Simulation summary

Crystal & Symmetry & Case & Functional & Remark & Result \\
\hline
Ca4Al6O13 & I-43m & Rh substituting for Al, 1 in 12 & hybrid DFT (HSE06) & - & theoretical energy gap between occupied and unoccupied states 2.532 eV; net spin magnetic moment per cell 2 Bohr magnetons; highest spin magnetic moment among all atomic sites 1.206 Bohr magnetons \\
Y7Co2Te2 & Imm2 & Se substituting for Te (8-fold site), 1 in 6 & DFT (LDA) & doubtful: it includes the strain energy of another functional's geometry & substitution energy -0.77 eV \\
trigonal SiO2(10-10) covered by rhombohedral RbLuS2(10-14) & - & - & r²SCAN+rVV10 & - & shortest nearest-neighbor distance across the interface 2.01 Å \\
RbLu(SO4)2 & P2/c & - & DFT (r2SCAN) & - & r2SCAN-calculated gap in the absence of spin-orbit effects 6.80 eV \\
triclinic HfTi3O8 & P-1 & - & DFT (r2SCAN) & - & ion-clamped dielectric constant 6.22; phonon contribution to the static permittivity 22.5; refractive index n 2.49; birefringence 0.147; sub-bandgap reflectance 0.183; electronic part of the polarisability (αel) 18.6 Å³ per formula unit \\
rhombohedral K3Na8Fe(NO3)2(SO4)6·6H2O & R-3 & - & r²SCAN + spin-orbit coupling & - & spin magnetization μ₀M 0.07 T \\
Rb2Si3B2O10 & Fdd2 & - & DFT (r2SCAN) & - & volume per atom 13.0 Å^3/atom \\
orthorhombic Sr2FeGe2O7 & P2_12_12 & - & r²SCAN+U & - & second-order elastic constant C11 103 GPa; second-order elastic constant C12 72.2 GPa; second-order elastic constant C13 55.7 GPa; second-order elastic constant C22 129 GPa; second-order elastic constant C23 51.2 GPa; second-order elastic constant C33 131 GPa \\